First-principles data

r2SCAN+rVV10 predicts that Ga$_4$GeSiTe$_2$ in I$\bar{4}$2m has a magnetic moment per formula unit of 0.00 μB.